Computed values

We ran r²SCAN+U on lanthanum vanadite (I4/mcm) and found that its unit cell volume (20 atoms) is 241.6 Å³. When La₅IrAs₄ (I4/m) is calculated with r²SCAN+rVV10, the cell volume V (Z = 2) is 572.8 Å³. We ran r²SCAN+rVV10 on CsSc₃Te₅ (P2₁/m) and found that its unit-cell volume is 590.8 Å³ and its number of atoms in the cell is 18. We ran r²SCAN on zinc-blende beryllium sulphide and found that its cell volume is 115.4 Å³ and its number of atoms in the cell is 8. When MgZrAg (P4/nmm) is calculated with EAM (force field) (remark: doubtful: it relaxed to a cell whose proportions differ from the given one's by over 8%), the cell volume V is 126.2 Å³ and the number of formula units Z is 2. When ordered IrAl₀.₅Ga₀.₅ (Fm3̄m) is calculated with PBEsol, the unit cell volume (16 atoms) is 218.0 Å³. We ran PBEsol on NaBiSTe (R3m) and found that its conventional cell volume (hexagonal axes) is 330.6 Å³ and its number of atoms in the cell is 12. When C₈H₉NOS (P1̄) is calculated with r²SCAN+D3(BJ), the volume of the unit cell (40 atoms) is 386.8 Å³. When AlSiTe (R3̄m) is calculated with rVV10, the cell volume (hexagonal axes) is 502.2 Å³, the number of atoms in the cell is 18 and the volume per atom is 27.90 Å³. We ran r²SCAN on La2Mn2Ni15 (R-3m) and found that its conventional cell volume (hexagonal axes, Z = 3) is 745.6 Å³ and its volume per atom is 13.08 Å³. We ran r²SCAN+D4 on antimony arsenide (R3̄m) and found that its conventional cell volume (hexagonal axes, Z = 6) is 339.6 Å³. We ran PBEsol on TiSi₂C₃ (P3m1) and found that its cell volume V is 134.1 Å³ and its number of atoms in the cell is 12.